First-principles data

* SrBi4S7 (strontium bismuth sulfide) (Cm, #8): r2SCAN+rVV10 calculated band gap of the nonpolar reference structure 1.25 eV